Calculated properties

crystal & symmetry & functional & remark & magnetic moment per formula unit [μB] \\
\hline
MgSnAsP & Pna2$_{1}$, no. 33 & r²SCAN & - & 0.00 \\
Mg$_{4}$NiO$_{5}$ & C2/m, no. 12 & HSE & - & 2.0 \\
RuRh$_{2}$Co$_{3}$ & P3m1, no. 156 & LAK & another spin order may be lower & 6.11 \\
Zn$_{5}$N$_{2}$Te$_{2}$ & C2, no. 5 & r²SCAN & - & 0.00 \\
ilmenite-type zinc metatitanate & - & r2SCAN+rVV10 & - & 0.00 \\
Fe$_{2}$AsSb & Amm2, no. 38 & r²SCAN & another spin order may be lower & 3.86 \\
IrNiCu & P3m1, no. 156 & GGA-PBE & another spin order may be lower & 0.66 \\
AlB & Cmcm & r²SCAN & - & 0.00 \\
WAs$_{2}$Te$_{2}$O$_{10}$ & C2/c, no. 15 & r2SCAN+rVV10 & - & 0.00 \\
Ag$_{8}$Ga$_{7}$BSe$_{8}$S$_{8}$ & P1, no. 1 & r2SCANh & - & 0.00 \\
Zr4TaN4 & I4/m & r2SCAN+rVV10 & - & 0.00 \\
beta-manganese monoboride & - & HSEsol & - & 3.0 \\
BaNiV2O7 & Pmmn & r²SCAN & another spin order may be lower & 3.17 \\
RbNdTe2 & R-3m & GGA-PBE & other calculations of this phase find no net moment & 3.0 \\
CaP$_{2}$Cr$_{2}$O$_{8}$ & R$\bar{3}$, no. 148 & PBE+U & another spin order may be lower & 8.00 \\
SrCrO2 & P4/mmm & PBEsol+U & - & 0.00 \\
SrCa(O$_{2}$)$_{2}$ & I4$_{1}$/amd, no. 141 & HSE & - & 0.00 \\
Hf$_{4}$O & Cmce, no. 64 & r²SCAN & - & 0.00 \\
BaCrS2 & P4/nmm & r²SCAN & - & 0.00 \\
Ce$_{3}$Ga & Pm$\bar{3}$m, no. 221 & r²SCAN & - & 3.97 \\
LuBiF$_{6}$ & P$\bar{6}$m2, no. 187 & r²SCAN & - & 0.00 \\
antiperovskite ZnCCo$_{3}$ & - & revPBE & other calculations of this phase find no net moment & 1.09 \\
WCoRu & Imm2, no. 44 & GGA-PBEsol & another spin order may be lower & 0.90 \\
Ta4W4InSe & I4mm & GGA-PBEsol & - & 0.00 \\